First-principles data

crystal	space group	case	theory	mean shielding of ³¹P [ppm]	spread of ³¹P's shielding between its sites [ppm]
orthorhombic Be2PH	Cmcm	element: P	r²SCAN-L	840	0